Calculated properties

- Bi2O2.833S0.167 [P21/c], chemically disordered alloy: HSE06 calculated band gap with spin-orbit coupling 2.90 eV
- PbPd2Sm2 [P4/mbm]: r2SCAN (remark: 4f levels left out) calculated band gap with spin-orbit coupling 0.00 eV
- CuIn5IrLa [Imm2]: r2SCAN calculated band gap with spin-orbit coupling 0.00 eV
- Heusler PbPd2Y [Fm-3m]: r2SCAN calculated band gap with spin-orbit coupling 0.00 eV [measured: band gap = 0 eV (BiF3 type, a metal, no gap)]
- Ba3Au4Sb2 [C2/m]: HSE06 calculated band gap with spin-orbit coupling 0.00 eV
- Pt6TlSn [P4/mmm]: r2SCAN calculated band gap with spin-orbit coupling 0.00 eV
- AlSnSe2 [I4/mcm]: HSE06 calculated band gap with spin-orbit coupling 0.00 eV
- Ca0.75Sr0.25MoO4 [I41/a], chemically disordered alloy: HSE06 calculated band gap with spin-orbit coupling 4.97 eV, calculated gap bowing 0.02 eV
- Au3Ca2Ga2 [C2/m]: r2SCAN calculated band gap with spin-orbit coupling 0.00 eV
- AuS2Ta [P63/mmc]: HSE06 calculated band gap with spin-orbit coupling 0.00 eV
- AlTa2Te4 [P21/c]: HSE06 calculated band gap with spin-orbit coupling 0.00 eV
- SbP [C2]: HSE06 calculated band gap with spin-orbit coupling 0.00 eV
- Ba3O9Pu2Sc [P-3m1]: r2SCAN calculated band gap with spin-orbit coupling 0.00 eV
- Ge4PtRh2 [C2/m]: r2SCAN calculated band gap with spin-orbit coupling 0.00 eV
- Ru2Sc3Sn [P4/mmm]: r2SCAN calculated band gap with spin-orbit coupling 0.00 eV
- Sr4Hf2.286Ti0.714O10 [I4/mmm], chemically disordered alloy: HSE06 calculated band gap with spin-orbit coupling 4.38 eV, calculated least direct gap 4.63 eV, calculated gap bowing 2.37 eV